Q: What does r2SCAN+rVV10 give for F₈Ni₃Tl₂ in R3̄m?
A: The density is 6.02 g/cm³, the energy above competing phases is 69 meV/atom and the cohesive energy is 4.16 eV/atom.

Q: What does r2SCAN meta-GGA give for La3Ta2P2N4 in I4/mmm?
A: The density is 7.80 g/cm³, the energy above competing phases is 50 meV/atom, the cohesive energy is 6.43 eV/atom and the states at Fermi level is 0.15 per eV per atom.

Q: What does r2SCAN meta-GGA give for layered perovskite NaO₄TiY in P4̄2₁m?
A: The density is 4.25 g/cm³, the energy above competing phases is 16 meV/atom and the cohesive energy is 6.30 eV/atom.

Task: estimate the r2SCAN meta-GGA result for rhenium dinitride in P2₁/c.
Answer: density 13.26 g/cm³ and states at Fermi level 0.032 per eV per atom